{"compound": "B2 MgRh", "method": "r2SCAN meta-GGA", "electron-phonon coupling constant λ": 0.185, "electrons' mean free path at 300 K [nm]": 18.41}
{"compound": "MgCu2-type lanthanum dialuminide", "method": "DFT (PBEsol)", "electron-phonon coupling constant λ": 0.639, "electrons' mean free path at 300 K [nm]": 4.071}
{"compound": "fluorite-type gold dialuminide", "method": "r2SCAN meta-GGA", "electron-phonon coupling constant λ": 0.352, "electrons' mean free path at 300 K [nm]": 18.36}
{"compound": "NiSi2", "space_group": "Fm-3m", "method": "DFT (PBEsol)", "electron-phonon coupling constant λ": 0.271, "electrons' mean free path at 300 K [nm]": 13.35}
{"compound": "A15 Nb₃Os", "space_group": "Pm3̄n", "method": "DFT (PBEsol)", "electron-phonon coupling constant λ": 0.548, "electrons' mean free path at 300 K [nm]": 4.640}
{"compound": "B2 osmium monosilicide", "method": "DFT (PBEsol)", "remark": "doubtful", "electron-phonon coupling constant λ": 0.156, "electrons' mean free path at 300 K [nm]": 42.94}
{"compound": "Be", "space_group": "P63/mmc", "method": "r2SCAN meta-GGA", "remark": "doubtful", "electron-phonon coupling constant λ": 0.171, "experiment": "electron–phonon coupling constant = 0.24 (recommended thermodynamic lambda)"}
{"compound": "Al", "space_group": "Fm-3m", "system": "+1% biaxial strain in the (110) plane", "method": "r2SCAN meta-GGA", "remark": "doubtful: the k-mesh, or the interpolation on it, may be too coarse", "electron-phonon coupling constant λ": 0.392, "electrons' mean free path at 300 K [nm]": 25.65, "experiment": "unstrained Al (Fm-3m): electron–phonon coupling constant = 0.38 (by McMillan's formula)"}
{"compound": "hcp Cd", "space_group": "P63/mmc", "system": "+1.5% biaxial strain in the (10-10) plane, other dimensions held", "method": "DFT (PBEsol)", "electron-phonon coupling constant λ": 0.608, "electrons' mean free path at 300 K [nm]": 12.12, "experiment": "unstrained Cd (hcp, P63/mmc): electron–phonon coupling constant = 0.38"}
{"compound": "bcc elemental tantalum", "method": "r2SCAN meta-GGA", "electron-phonon coupling constant λ": 1.018, "electrons' mean free path at 300 K [nm]": 3.364, "experiment": "electron–phonon coupling constant = 0.73 (tunnelling)"}
{"compound": "rock salt lanthanum monosulphide", "system": "at 1 GPa", "method": "DFT (PBEsol)", "electron-phonon coupling constant λ": 0.343, "electrons' mean free path at 300 K [nm]": 8.338}
{"compound": "cubic zirconium monoboride", "method": "DFT (PBEsol)", "electron-phonon coupling constant λ": 0.447, "electrons' mean free path at 300 K [nm]": 7.659}